tetragonal InKTe2 [I4/mcm], gap: G0W0 | MPB, on r²SCAN+rVV10 with the gap of G0W0@r²SCAN | minimum wavelength for anomalous GVD in a waveguide: 779 nm